DFT results

According to HSE06 hybrid DFT, spinel MgIn2O4 [Fd-3m] has a calculated bandgap energy of 3.56 eV.

According to r²SCAN+U, Na4ZnCr3O8 [R-3m] has an average interband ε₂ between 800 and 2500 nm of 0.85.

According to r²SCAN with HSE06's shift, amorphous Ge44S32Te24 (remark: a learned potential made the glass; this method failed a lab check: Tauc gap, between like materials) has a calculated E_g (Tauc) of 0.842 eV.

According to r2SCAN meta-GGA, amorphous SiO2/HfO2 with an oxide layer of 75% Dy and 25% Ce (remark: a learned potential made the glass) has a threshold voltage shift ΔV_th of -0.515 V, an increase in total thickness (Δd) of 2.62 Å and an energy difference ΔE per cation relative to the parent oxide crystal of 0.110 eV.

At the PET-MAD-S 1.6 (machine-learned potential) level, PdAl2 [Fm-3m] ((001) plane strained biaxially by +3.6%) shows a total energy per atom referenced to zero strain of 17.89 meV atom⁻¹ and a direction-averaged in-plane stress σ_ip (positive for tension) of 4.836 GPa.

According to r2SCAN meta-GGA, Pr2Zr2O7 pyrochlore (remark: 4f levels left out) has an energy above hull (E_hull) of 0.0 meV atom⁻¹ and a crystal density of 6.14 g cm⁻³. In experiments on it, the density is 6270 kg/m³.

At the r2SCAN meta-GGA level, Ca2Pd2As [Immm] shows a shortest Pd–As distance of 2.61 Å and a shortest Ca–Pd distance of 2.96 Å.

According to DFT-LDA, Ti3AlB [Pm-3m] has a density of states within about 0.2 eV of the Fermi energy of 0.617 states/eV per atom.